Calculated properties

Formula, Space group, System, Theory, Remark, Result
ordered Mg0.5Cd0.5Te, R3m, Li dopant on a Mg site, r2SCAN+rVV10 with HSE06 band edges, -, ε(0/-1) − E_v 0.11 eV; E_c − ε(0/-1) 2.11 eV
chalcopyrite MgGeSb2, -, Eu dopant on a Mg site, r2SCAN+rVV10 with HSE06 band edges, -, ε(+1/0) − E_v 0.06 eV; E_c − ε(+1/0) 0.93 eV
Li2TaNbO6, R3, "Tm dopant on a Li site, 3a (0, 0, 0)", r2SCAN with HSE06 band edges, further charges may be stable; 4f levels left out, ε(+2/+1) − E_v 4.29 eV
Zn2Sn2AsP3, C2, Al dopant on a Sn site, r2SCAN with HSE06 band edges, -, ε(0/-1) − E_v 0.02 eV; E_c − ε(0/-1) 1.37 eV
cubic Sc2O3, Ia-3, Sc vacancy, hybrid DFT (HSE06), the host may rearrange around v_Sc(+1), ε(+1/0) − E_v 0.89 eV; E_c − ε(+1/0) 4.80 eV
YDS, P21/m, "P dopant on a Si site, 2e (0.71, 0.25, 0.13)", r2SCAN with HSE06 band edges, -, ε(+1/-1) − E_v 4.76 eV; E_c − ε(+1/-1) 2.31 eV
InGaN2, I-42d, N vacancy, DD-RSH-CAM, further charges may be stable, ε(+3/+2) − E_v 0.44 eV; E_c − ε(+3/+2) 1.16 eV; ε(+2/+1) − E_v 0.50 eV; E_c − ε(+2/+1) 1.10 eV; ε(+1/0) − E_v 1.59 eV; E_c − ε(+1/0) 0.01 eV
MgSiAsP, I212121, O dopant on an As site, r2SCAN with HSE06 band edges, -, ε(+1/0) − E_v 0.99 eV; E_c − ε(+1/0) 0.90 eV; ε(0/-1) − E_v 1.30 eV; E_c − ε(0/-1) 0.59 eV
La3AgSiS7, P63, Zr on La's site, DD-RSH-CAM, further charges may be stable, ε(+1/0) − E_v 2.34 eV; E_c − ε(+1/0) 0.75 eV
ordered Mg0.75Zn0.25O, P4/mmm, "Al dopant on a Mg site, 1a (0, 0, 0)", DD-RSH-CAM, -, ε(+1/0) − E_v 6.46 eV; E_c − ε(+1/0) 0.03 eV
ordered Hf0.5Zr0.5O2, Pc, "Al dopant on a Zr site, alloy in an ordered configuration", PBE0, the host may rearrange around Al_Zr(+1), ε(+1/0) − E_v 0.90 eV
AZTS, I-42m, S vacancy, hybrid DFT (HSE06), further charges may be stable, ε(+1/0) − E_v 0.21 eV; E_c − ε(+1/0) 1.13 eV
wurtzite gallium mononitride, -, defect pair of a Ga vacancy and a Mg dopant on a Ga site, hybrid DFT (HSE06), the host may rearrange around Mg_Ga–v_Ga(0); Mg_Ga–v_Ga can rearrange into a lower defect, ε(0/-1) − E_v 1.21 eV; E_c − ε(0/-1) 1.99 eV
dimagnesium diborate, P-1, "Cl dopant on an O site, Wyckoff site 2i, x = 0.27, y = 0.72, z = 0.51", DD-RSH-CAM, -, ε(+1/-1) − E_v 6.58 eV; E_c − ε(+1/-1) 3.13 eV
AgCu2NbSe4, P-42m, Cu on Nb's site, hybrid DFT (HSE06), -, ε(0/-1) − E_v 0.52 eV; E_c − ε(0/-1) 1.50 eV; ε(-1/-2) − E_v 1.55 eV; E_c − ε(-1/-2) 0.47 eV
LiAg2PS4, I-42m, Cl dopant on a S site, r2SCAN with HSE06 band edges, -, ε(+1/0) − E_v 1.05 eV; E_c − ε(+1/0) 1.72 eV; ε(0/-1) − E_v 1.24 eV; E_c − ε(0/-1) 1.52 eV
AgAlGe2O6, C2/c, Mn on Al's site, r2SCAN with HSE06 band edges, further charges may be stable, ε(0/-1) − E_v 1.97 eV; E_c − ε(0/-1) 1.27 eV
amorphous ZrO2, -, "Bi on Zr's site, mean over sites", hybrid DFT (HSE06), this method failed its lab check; a learned potential made the glass, ε(+1/-1) − E_v 1.72 eV; E_c − ε(+1/-1) 3.49 eV
Zn3Se2S, Cc, "S on Zn's site, site 4a at 0.02 0.42 0.01", r2SCAN with HSE06 band edges, -, ε(+2/+1) − E_v 0.10 eV; E_c − ε(+2/+1) 2.58 eV; ε(+1/0) − E_v 0.53 eV; E_c − ε(+1/0) 2.14 eV; ε(0/-1) − E_v 1.59 eV; E_c − ε(0/-1) 1.08 eV
cuprite (dicopper oxide), -, defect pair of a Na dopant on a Cu site and a N dopant on an O site, DFT (r2SCAN), -, ε(0/-1) − E_v 0.58 eV
barium aluminum niobate, Fm-3m, F dopant on an O site, r2SCAN with HSE06 band edges, further charges may be stable, ε(+1/0) − E_v 3.64 eV
anhydrite (anhydrous calcium sulfate), Cmcm, interstitial H, r2SCAN with HSE06 band edges, -, ε(+1/-1) − E_v 4.29 eV; E_c − ε(+1/-1) 3.80 eV
barium copper sulfide fluoride, P4/nmm, Cu vacancy, DD-RSH-CAM, -, ε(0/-1) − E_v 0.12 eV; E_c − ε(0/-1) 3.63 eV
KBaYSi2O7, P21/c, Ba vacancy, r2SCAN with HSE06 band edges, further charges may be stable, ε(-1/-2) − E_v 1.72 eV; E_c − ε(-1/-2) 4.77 eV